{"compound": "RbNaLi₂Te₂", "space_group": "P4mm", "method": "TASK", "effective mass of electrons [m0]": 0.36}